Within r2SCAN meta-GGA, Mg5Zn12Ga2 (C2/m) is found to have a plasma frequency of 5.49 eV, a Fermi velocity vF (rms) of 8.32 ×10⁵ m/s, a ρλ of 14.7 ×10⁻¹⁶ Ω m², a lowest free-carrier plasma energy of 5.30 eV, a largest principal value of ωp of 5.76 eV and a ρ × λ (best axis) of 14.1 ×10⁻¹⁶ Ω m². Within r2SCAN meta-GGA, Na4MgF6 (R-3c) is found to have a distance to the convex hull of 52 meV atom⁻¹, a crystal binding energy relative to isolated atoms of 4.18 eV/atom and a density of 2.88 g/cm^3. Within r2SCAN meta-GGA, Zr3Ni4Bi4 (I-42m) (remark: signs depend on the cell's orientation) is found to have a piezoelectric stress coefficient e14 of -0.16 C/m² and a piezoelectric stress coefficient e36 of -0.14 C/m². Within r2SCAN meta-GGA, Tm3Ni6Al2 (Im-3m) is found to have a B0 of 116 GPa. hexagonal YGa2 (10-11) grown on monoclinic Ta2Se3 (10-1) was studied in r2SCAN+rVV10, where its ideal work of separation equals 0.878 J/m², its closest atomic contact across the interface equals 2.53 angstrom and its contact potential Vc equals -0.443 eV. LaCu2Sn2 (P21/m) was studied in r2SCAN meta-GGA, where its 5s-projected electron count per Sn site in the occupied bands equals 1.4, its tin 5s band centre (filled states only, Fermi level at zero) equals -7.58 eV, its 5p-projected electron count per Sn site in the occupied bands equals 3.0 and its tin 5p band centre (filled states only, Fermi level at zero) equals -2.84 eV. Mg2SnSiN4 (I-42m) was studied in DFT (PBEsol) (remark: without LO-TO splitting), where its highest Γ-point phonon frequency equals 772 cm-1. CdSiN2 (I-42d) was studied in DFT-LDA, where its wavenumber of the lowest-lying optical phonon at the Brillouin zone centre (negative if imaginary) equals 127.8 cm-1, its direction-averaged optical dielectric constant equals 5.714, its polarization-averaged long-wavelength refractive index equals 2.390 and its birefringence Δn (ne − no) equals -0.073. Sc2ZnIn (Fm-3m) was studied in HISS, where its wavenumber of the lowest-lying optical phonon at the Brillouin zone centre (negative if imaginary) equals 137.0 cm-1. Conduction electrons in Ag2AsPSe4 (P1) was studied in HSE06 + SOC, where its thermopower at 600 K for a doping level of 1e+18 cm⁻³ equals -634 μV/K, its thermopower at 600 K for a doping level of 1e+19 cm⁻³ equals -438 μV/K, its thermopower at 600 K for a doping level of 1e+20 cm⁻³ equals -256 μV/K and its thermopower at 600 K for a doping level of 1e+21 cm⁻³ equals -109 μV/K. Within r2SCAN meta-GGA, SrLa2P2N6 (P-1) is found to have an effective hole mass along a direction 19 degrees from the crystallographic b axis of 0.60 m0, a hole effective mass at 14° from [1−1−1] of 1.8 m0 and a hole effective mass at 14° from [111] of 14 m0. Gd6TcO12 (R-3) was studied in HSE06 hybrid DFT, where its calculated lowest direct bandgap equals 1.62 eV. Within r2SCAN meta-GGA, Hf2NbC3 (P-3m1) is found to have a ρa(300 K) of 27 uOhm cm and a ρc(300 K) of 26 uOhm cm. Conduction electrons in CaPd3O4 (Pm-3n) was studied in r2SCAN + SOC (remark: The undoped crystal's own electrons and holes change the coefficient by 10 μV/K or more up to 10²⁰ per cm³ at 300 K, up to 10²¹ at 600 K and up to 10²¹ at 900 K, and the second set's often at heavier doping and lower temperature too. Those values, of which some even have their sign reversed, hang on the overlap, and on giving electrons and holes the same relaxation time. r2SCAN can close a real gap), where its thermopower at 300 K for a doping level of 1e+18 cm⁻³ equals -10 μV/K, its thermopower at 300 K for a doping level of 1e+19 cm⁻³ equals -12 μV/K, its thermopower at 300 K for a doping level of 1e+20 cm⁻³ equals -33 μV/K and its thermopower at 300 K for a doping level of 1e+21 cm⁻³ equals -53 μV/K. Within DFT (PBEsol), a gallium substitutional on zinc (GaZn) in CaRhZn (C2/m) (1 out of 12) (remark: doubtful: it relaxed to a cell whose proportions differ from the given one's by over 8%) is found to have a density of electronic states g(E) within roughly 0.4 eV on either side of the Fermi level of 0.560 states/eV per atom. HfGeTe3 (Pnma) was studied in r2SCAN+rVV10, where its electron density-of-states effective mass equals 1.0 m0, its electron effective density of states (Nc) at 300 K equals 2.6e+19 cm⁻³, its ΔE to next CB equals 0.00 eV, its hole effective mass equals 0.98 m0, its mdh* equals 1.1 m0 and its NV (300 K) equals 2.9e+19 cm⁻³. Zr2NiPt (Amm2) was studied in r2SCAN meta-GGA, where its reflectance at 450 nm equals 50 %, its reflectance at 550 nm equals 52 %, its reflectance at 633 nm equals 53 % and its reflectance at 650 nm equals 53 %. BiSbTe3 (R3m) (T = 600 K) was studied in r2SCAN+rVV10, where its a-axis lattice thermal conductivity equals 0.97 W/m·K and its b-axis lattice thermal conductivity equals 0.97 W/m·K. M-type ErTaO4 was studied in r2SCAN meta-GGA, where its Frohlich coupling strength for holes equals 4.02, its polaron binding energy Ep (holes) equals 291 meV and its mean energy of the longitudinal polar phonons equals 68 meV. Within DFT (PBEsol), Ta3NbRu2 (P-1) (remark: doubtful: the cells may differ in a second way, such as a distortion that only some of them made, so their differences needn't come from the stated change) is found to have a density of electronic states g(E) within roughly 0.4 eV on either side of the Fermi level of 0.733 states/eV per atom and a relative energy vs. Amm2 ordering of -2.088 meV atom⁻¹. Within r2SCAN+U, alpha-NiMoO4 (C2/m) (T = 300 K) is found to have a 3rd-order/2nd-order force ratio in percent for thermal displacements with classical statistics of 14, a percent 4-phonon contribution to τ⁻¹ of heat-carrying phonons of 8 and a Wigner coherence term as a percentage of total κL of 9. The (101) surface of BaCaPt (P4/nmm) (12.2 Å film) was studied in WC, where its work function equals 2.97 eV. Sc2Pt2Si (C2/c) was studied in r2SCAN meta-GGA, where its colour parameter L* equals 75, its colour parameter a* equals 2, its b* (CIELAB color) equals 7 and its C* (CIELAB color) equals 7. VW7 (Im-3m) was studied in r2SCAN meta-GGA, where its magnetization M equals 0.00 μ_B/atom. Within r2SCAN meta-GGA, La8CoNiRh2 (Cmmm) is found to have a minimum lanthanum–cobalt bond distance d_min of 2.68 angstrom, a minimum lanthanum–nickel bond distance d_min of 2.77 angstrom and a minimum lanthanum–rhodium bond distance d_min of 2.80 angstrom. Within r2SCAN meta-GGA, Ti2VC2 (C2/m) is found to have an atomic volume of 11.5 Å³/atom. Within r2SCAN meta-GGA, Heusler Ru2TiGa (Fm-3m) is found to have an ωp of 4.6 eV, an rms Fermi velocity √⟨v_F²⟩ of 0.38 ×10⁶ m/s, a D(EF) including both spins of 0.78 per eV per atom, a total e–ph coupling constant of 0.49, a transport e-ph coupling strength (λtr) of 0.48 and a phonon energy at which the cumulative transport electron-phonon coupling reaches half its total of 20 meV. Within r2SCAN meta-GGA, SmNi4Si (Cmmm) is found to have a N(EF) of 0.62 per eV per atom. The (015) surface of V5AlC2 (Immm) was studied in r2SCAN meta-GGA, where its work function equals 3.75 eV. La3YIn4 (P4/mmm) (ε = +4.5% along [100], all other strain components zero) was studied in r2SCAN meta-GGA, where its density of electronic states g(E) within roughly 0.2 eV on either side of the Fermi level equals 0.530 states/eV per atom, its strain energy equals 11.37 meV atom⁻¹ and its uniaxial tensile stress (negative in compression) equals 2.537 GPa. AgInSnBr6 (P42nm) was studied in r2SCAN+rVV10, where its minimum indium–bromine bond distance d_min equals 2.70 angstrom, its minimum silver–bromine bond distance d_min equals 2.81 angstrom and its minimum tin–bromine bond distance d_min equals 2.93 angstrom. a-Si36Se36Ge28 was studied in r2SCAN+rVV10 (remark: a learned potential made the glass), where its electronic dielectric constant equals 10.6 and its ε_static equals 13.7.